Computed values

SrAu2In [R-3m, #166] was studied in DFT (r2SCAN), where its absolute value of the nuclear quadrupole coupling constant of indium equals 276 MHz and its maximum indium nuclear quadrupole resonance (NQR) frequency equals 46.0 MHz.
Within r2SCAN+rVV10, ordered Rb0.5Na0.5TlBr2 [P2/m, #10] is found to have an E_f of -1.37 eV atom⁻¹.
Within r2SCAN+rVV10, Cs2ZrBr4F2 [C2/m, #12] is found to have a V_zz at the Cs nucleus of 5.21 ×10²¹ V/m², a quadrupole asymmetry parameter for cesium of 0.52, an absolute value of the nuclear quadrupole coupling constant of cesium of 0.432 MHz, a maximum cesium nuclear quadrupole resonance (NQR) frequency of 0.090 MHz, a V_zz at the Zr nucleus of -20.1 ×10²¹ V/m² and a quadrupole asymmetry parameter for zirconium of 0.01.
Within DFT (r2SCAN), Ca2Rh3IrP4 [P-4m2, #115] is found to have a V/N of 16.0 Å3/atom.
LaSnOS2 [P4/nmm] was studied in DFT (r2SCAN), where its 400–700 nm absorption cross section per volume of a sphere in water in the small-particle limit equals 11 μm²/μm³ and its 700–1350 nm absorption cross section per volume of a sphere in water in the small-particle limit equals 13 μm²/μm³.
Within DFT (r2SCAN), SrV2O6 [C2/m] is found to have an electron effective mass of 3.00 m_0.
Within r2SCAN+rVV10, CaLaAsTe [R3m, #160] is found to have a valence-band separation E_v1 − E_v2 of 0.00 eV.
Within SevenNet-0 (machine-learned potential), Ti3Ru5Al2 [P4/mmm] is found to have a VRH shear modulus G of 64.97 GPa, an aggregate Young's modulus Y (VRH) of 177.0 GPa, a c11 of 304.0 GPa, a c12 of 165.7 GPa, a c13 of 172.7 GPa and a c33 of 296.8 GPa.
The (0001) facet of Rb2HfF6 (rubidium hexafluorohafnate) [P-3m1, #164] (Rb-terminated, with 3 F beneath, from the bulk band edges) was studied in hybrid DFT (HSE06), where its surface ionization potential (IP) equals 9.64 eV.
HfTaZn [Ima2, #46] was studied in DFT (PBEsol), where its min. optical phonon freq. at Γ (imag. as negative) equals 69.26 cm⁻¹, its electron-phonon coupling parameter equals 0.391 and its electron mean free path (EMFP) at 300 K equals 3.874 nm.
A vacancy on the Ni sublattice in CdI2-type nickel dioxide was studied in r2SCAN+rVV10 with HSE06 band edges (remark: further charges may be stable), where its unpaired-electron count n_unp at a net charge of +1 equals 5, its unpaired-electron count n_unp at a net charge of 0 equals 4, its unpaired-electron count n_unp at a net charge of -1 equals 3 and its unpaired-electron count n_unp at a net charge of -2 equals 2.
C12H10Br2N2Zn [P-1, #2] was studied in r2SCAN+rVV10, where its V/N equals 11.7 Å3/atom.
The Ti 2p3/2 core level of Sr2Ti3O8 [C2/m] was studied in hybrid DFT (HSE06), where its BE relative to the VBM equals 455.19 eV.
Within DFT (r2SCAN), In5Ga [Cmmm, #65] is found to have a number of electrons in occupied 5s states per In atom of 1.3, a centre of gravity of the occupied In 5s states with respect to the Fermi energy of -4.52 eV, a number of electrons in occupied 5p states per In atom of 1.7, a centre of gravity of the occupied In 5p states with respect to the Fermi energy of -3.63 eV, a number of electrons in occupied 4s states per Ga atom of 1.4 and a centre of gravity of the occupied Ga 4s states with respect to the Fermi energy of -5.00 eV.
Within DFT (PBEsol), neutral Y on the Zn site in Y3ZnGa2 [P-3m1, #164] (relative to the pure elements, supercell of 36 atoms) is found to have a formation energy E_f of 1.60 eV.
half-Heusler VCoSb was studied in DFT (r2SCAN), where its plasma frequency equals 1.90 eV, its RMS Fermi velocity equals 1.50 ×10⁵ m/s, its λ × ρ_0 equals 22.5 ×10⁻¹⁶ Ω m² and its transport spin polarisation equals 100 %.
MgNiZn [Imma] was studied in DFT (PBEsol), where its min. optical phonon freq. at Γ (imag. as negative) equals 103.6 cm⁻¹, its electron-phonon coupling parameter equals 0.200 and its electron mean free path (EMFP) at 300 K equals 16.01 nm.
A neutral vacancy on the Rh sublattice in Y2Rh3Si [P63/mmc, #194] (36-atom host supercell) was studied in DFT (r2SCAN), where its DOS within ~0.4 eV of E_F equals 0.511 states/eV per atom.
GdHAt2 [P63/mmc, #194] was studied in r2SCAN+rVV10, where its energy above the hull (EAH) equals 0.0 meV/atom, its ρ equals 8.34 g/cm^3 and its SOC-corrected formation energy equals -1.080 eV atom⁻¹.
the Sc5AsS4 (001) surface [Immm, #71] (terminated by half a layer of ScS, with ScS, ScS and ScS beneath) was studied in DFT (r2SCAN), where its vacuum work function equals 2.62 eV.
Within DFT (r2SCAN), ordered W0.75Mo0.25 [Fm-3m, #225] is found to have an E_f of 0.00 eV atom⁻¹.
Te on the Zn site in Zn3TeS2 [Cc, #9] (under growth conditions most conducive to the defect, on the 4a site at (0.04, 0.4, 0.03)) was studied in r2SCAN with HSE06 band edges, where its midgap formation energy equals 2.55 eV.
orthorhombic SrV2O6(001) covered by face-centered cubic Rh(111) was studied in r2SCAN+rVV10 with HSE06 band edges (remark: this method failed a lab check: a barrier's change between two metals on one substrate), where its φ_Bn equals 0.57 eV and its φ_Bp equals 3.63 eV.
Within Boltzmann equation in PET-MAD, on a structure that the potential relaxed and DFT didn't, MgZnSnAs2Se [Imm2, #44] (temperature: 300) is found to have a wave-like tunneling fraction of κ_L at 300 K from the Boltzmann transport equation with a machine learning potential of 0.39 %, a proportion of heat-carrying phonon scattering due to 4-phonon interactions at 300 K (Peierls-Boltzmann equation, machine-learning force field) of 11.4 %, a MFP below which phonons contribute 50% of κ_lat at 300 K (ML potential, BTE) of 186.6 nm, a 300 K lattice thermal conductivity (LTC) along a from the Peierls–Boltzmann equation using a machine-learned potential of 15.69 W/m-K, a MLIP-based phonon thermal conductivity in the b direction at 300 K from Boltzmann transport theory of 19.01 W/m-K and a lattice thermal conductivity κ_L in the c direction at 300 K from the phonon BTE with a machine learning interatomic potential of 9.97 W/m-K.
Electrons in Cd4Te3Se [R3m] was studied in HSE06 + SOC, where its Seebeck coefficient α for a doping density of 1e+18/cm³ at 300 K equals -215 μV/K, its Seebeck coefficient α for a doping density of 1e+19/cm³ at 300 K equals -73 μV/K and its Seebeck coefficient α for a doping density of 1e+20/cm³ at 300 K equals -22 μV/K.
distorted-rutile niobium dioxide [I41/a, #88] was studied in PBEsol+DMFT, where its maximum long-time d-shell magnetic moment in the paramagnetic phase equals 0.041 μ_B and its largest instantaneous d-shell moment m_inst equals 1.397 μ_B.
NdNi6Ge4 [P-6m2, #187] (temperature: 1600) was studied in PET-OMat, by classical dynamics, where its mean linear thermal expansion coefficient from 300 to 1600 K by molecular dynamics with a universal interatomic potential equals 18.6 ×10⁻⁶ K⁻¹.
Within DFT (r2SCAN), SrRhAl4Si2 [P4/mmm] is found to have an elastic constant C11 of 169 GPa, an elastic constant C12 of 55.2 GPa, an elastic constant C13 of 61.3 GPa, an elastic constant C33 of 165 GPa, an elastic constant C44 of 66.0 GPa and an elastic constant C66 of 58.0 GPa.
Sm2Co5Ga2 [R-3m] was studied in DFT (r2SCAN), where its net magnetisation without the 4f contribution equals 2.48 μB per formula unit, its magnetization μ₀M without 4f moments equals 0.21 T and its P(E_F) in % without 4f magnetic moments equals -32.
Within mTASK, NaCl-type barium telluride ((001) biaxial strain, ε = -0.75%) is found to have a calculated bandgap energy of 3.41 eV.
Y4IrIn [F-43m, #216] was studied in DFT (PBEsol), where its E_f equals -0.59 eV atom⁻¹.
Within DFT-LDA, neutral interstitial In in La6In2C [Fm-3m, #225] (relative to the pure elements, supercell of 36 atoms) (remark: doubtful: it includes the strain energy of another functional's geometry) is found to have a formation energy E_f of -0.02 eV.